r2SCAN+rVV10 run on VRh3 (100) on top of Mn3Ga (001) finished: separation work = 5.78 J/m2, minimum interfacial distance = 2.67 Å, contact potential difference (CPD) = 0.713 eV
r2SCAN with spin–orbit coupling run on C13H11FeNO in P-1, triclinic finished: hole-band spin splitting = 0.00 meV, valence-band spin-splitting strength αv = 0.00 eV Å, conduction-electron spin splitting = 0.00 meV, conduction-band spin-splitting coefficient α = 0.00 eV Å
r2SCAN+U run on Li2Mn2Si4O11 in P-1, triclinic finished: energy above the ground-state hull = 9 meV atom⁻¹, density = 3.16 g/cm^3
r2SCAN+rVV10 run on glassy Ge47Te23S30 (at.%) (remark: a learned potential made the glass) finished: high-frequency relative permittivity (ε∞) = 12.2, static relative permittivity = 28.4
r2SCAN+rVV10 run on BaSnAs2 in I4/mcm, tetragonal finished: imaginary part of the interband dielectric function at 3 eV = 13, imaginary part of the interband dielectric function at 5 eV = 12
r²SCAN run on Zr8H in P3m1, trigonal, non-spin-polarized finished: density = 6.32 g/cm^3, cohesion energy = 5.37 eV per atom, density of states at the Fermi level = 0.993 per eV per atom
r²SCAN run on MgCrRu2 in P4/mmm, tetragonal finished: maximum sphere-projected spin moment = 1.22 μ_B
HSE run on Ca3Y3As2PS3 in Cm, monoclinic finished: density = 3.843 g/cm^3, mean nearest-neighbour (NN) spacing = 2.835 Å, a = 7.047 Å, b-axis lattice constant = 12.21 Å, lattice parameter c = 7.073 Å, β (conventional cell) = 109.4 degrees